Within r²SCAN+rVV10, monoclinic C$_{12}$H$_{14}$AgF$_{6}$N$_{6}$P (space group C2/c) is found to have a linear pressure coefficient of E$_{g}$ of -62.3 meV/GPa, a calculated change in band gap per unit volumetric strain of 1.17 eV, a calculated hydrostatic deformation potential of the lowest direct gap (dE/d ln V) of 1.50 eV and a bulk modulus (K) of 18.7 GPa.

orthorhombic aluminum vanadium oxide (AlVO$_{3}$) (space group Pnma) was studied in r²SCAN+U, where its Al–O nearest-neighbor distance equals 1.85 angstrom and its V–O nearest-neighbor distance equals 1.99 angstrom.

rhombohedral rubidium potassium strontium iodide (Rb$_{3}$K$_{3}$SrI$_{8}$) (space group R$\bar{3}$m) was studied in DFT-HSE06, where its calculated VBM–CBM gap equals 5.1 eV.

Within r²SCAN+rVV10 with HSE06 band edges, an orthorhombic Cu$_{3}$Ge(100)/orthorhombic YFeO$_{3}$(110) stack (remark: this method failed a lab check: a barrier's change between two metals on one substrate) is found to have an E$_{c}$ − E$_{F}$ at the interface of 1.03 eV and an E$_{F}$ − E$_{v}$ at the interface of 2.60 eV.

Within OFR2, tetragonal barium copper chloride (Ba$_{2}$CuCl$_{6}$) (space group I4/mmm) is found to have a volume of 24 Å³/atom.

Within DFT-r2SCAN, monoclinic Cs$_{3}$NpO$_{4}$(OH)$_{2}$·3H$_{2}$O (space group C2/c) is found to have an average Bader volume of Cs of 34.6 Å³, an average Bader volume of Np of 13.8 Å³, an average Bader volume of O of 17.3 Å³ and an average Bader volume of H of 2.0 Å³.

rhombohedral sodium iridium selenide (NaIrSe$_{2}$) (space group R3m) (on the lattice of NaIrS2) was studied in evGW0@r²SCAN, where its calculated direct gap E$_{g}$,dir equals 1.474 eV.

Within DFT-r2SCAN, monoclinic GeLa$_{2}$S$_{5}$ (space group P2$_{1}$/c) is found to have a phonon free energy at 50 K of 36 meV atom⁻¹, a phonon free energy at 100 K of 32 meV atom⁻¹, a phonon free energy at 200 K of 14 meV atom⁻¹, a phonon free energy at 298 K of -14 meV atom⁻¹, a phonon free energy at 600 K of -141 meV atom⁻¹ and a phonon free energy at 1000 K of -369 meV atom⁻¹.

MnGa2O4 (space group Fd-3m) (at 600 K) was studied in r²SCAN+U, where its upper cut-off frequency enclosing 50% of the integrated spectral thermal conductivity κ(ω) for 100 nm grains equals 87 cm-1 and its upper cut-off frequency enclosing 90% of the integrated spectral thermal conductivity κ(ω) for 100 nm grains equals 263 cm-1.

hexagonal BiC$_{2}$InY$_{4}$ (space group P$\bar{6}$m2) was studied in DFT-r2SCAN, where its perceptual lightness L* equals 75, its a* value equals -2, its b* coordinate in CIELAB colour space equals 10 and its C* value in CIELAB color space equals 10.

monoclinic Br$_{2}$NbS$_{2}$ (space group C2/m) was studied in r²SCAN+rVV10, where its bulk modulus B equals 27 GPa.

triclinic C16H15CdClN2O2S (space group P-1, No. 2) was studied in DFT-HSE06, where its calculated VBM–CBM gap equals 2.6 eV.